1. Hf2OsAl3 in P63/mmc: DFT (r2SCAN) cell volume (Z = 2) 199.9 Å³
2. Ga₃MgEu₂ in Cm, #8: hybrid DFT (HSE06) cell volume (12 atoms) 294.7 Å³